Computed values

[r2SCAN] Co₃Fe₂Ge (P3̄m1): calculated bandgap = 0.0 eV
[r2SCAN] CsHPO₃F (caesium hydrogen monofluorophosphate) (P1̄): B_0 = 17 GPa